DFT (PBEsol) run on SiN (Pnnm) finished: volume of the unit cell (8 atoms) = 100.4 Å³, volume per atom = 12.55 Å³
r2SCAN+D4 run on Ga5N3As2 (R3m) finished: volume of the unit cell (hexagonal axes) = 458.3 Å³, number of atoms in the cell = 30
DFT (PBE) run on Cs2BeTiS4 (Fddd) finished: volume of the unit cell (64 atoms) = 1992 Å³
r2SCAN meta-GGA run on CdAlGaSe4 (I-4) finished: volume of the unit cell (Z = 2) = 364.7 Å³, volume per atom = 26.05 Å³
mBEEF run on Sr5Bi2O2 (P4/mmm) finished: volume of the unit cell (9 atoms) = 264.9 Å³, volume per atom = 29.43 Å³
r2SCAN+D4 run on Si4H11Cl3 (P1) finished: volume of the unit cell = 284.4 Å³, number of formula units Z = 1
HSE06 hybrid DFT run on WMoRu2 (Pmmm) finished: volume of the unit cell = 57.72 Å³, number of formula units Z = 1
DFT (PBEsol) run on Ca2RuRhO6 (C2/m) finished: volume of the unit cell (20 atoms) = 218.2 Å³
r2SCAN meta-GGA run on Zn2Bi (P6/mmm) finished: volume of the unit cell = 63.86 Å³, number of formula units Z = 1
DFT (PBEsol) run on BaZrGe2O7 (Imma) finished: volume of the unit cell = 515.4 Å³, number of formula units Z = 4
r2SCAN meta-GGA run on La2Pt4SnSi3 (P-4m2) finished: volume of the unit cell = 193.5 Å³, number of formula units Z = 1
HSE06 hybrid DFT run on Ba2Sc2Au2Te3Se3 (Pm) finished: volume of the unit cell = 346.5 Å³, number of formula units Z = 1
rVV10 run on Sn2Pb6Se5Te3 (Pm) finished: volume of the unit cell = 513.2 Å³, number of atoms in the cell = 16
MACE-MPA-0 (machine-learned potential) run on Pd3Au (Pmm2) finished: volume of the unit cell (Z = 1) = 65.03 Å³
r2SCAN meta-GGA run on Bi5Ga2O12 (C2/m) finished: volume of the unit cell = 513.0 Å³, number of formula units Z = 2
SevenNet-0+D3(BJ) (machine-learned potential) run on Sc2InAl2N5 (R3m) finished: volume of the unit cell (hexagonal axes) = 308.8 Å³, number of formula units Z = 3
DFT-LDA run on As (Im-3m) finished: volume of the unit cell (2 atoms) = 35.70 Å³
r2SCAN meta-GGA run on Ca12Zn6Sn (Im-3) finished: volume of the unit cell (Z = 2) = 1135 Å³
r2SCAN meta-GGA run on Mg2InSbO6 (R3) finished: volume of the unit cell (hexagonal axes) = 335.7 Å³, number of formula units Z = 3
r2SCAN meta-GGA run on KCd(NO2)3 (R3) finished: volume of the unit cell (hexagonal axes) = 450.4 Å³, number of formula units Z = 3
revM06 run on SrSiH6 (R-3m) finished: volume of the unit cell (hexagonal axes, Z = 3) = 239.4 Å³
HSE03+SOC run on In4NP3 (Pmm2) finished: volume of the unit cell = 182.2 Å³, number of formula units Z = 1
r2SCAN meta-GGA run on BaCO3 (P-62m) finished: volume of the unit cell (Z = 3) = 220.5 Å³, volume per atom = 14.70 Å³
PET-OMat-S+D3(BJ) (machine-learned potential) run on Zn2SSe (Cm) finished: volume of the unit cell (24 atoms) = 503.9 Å³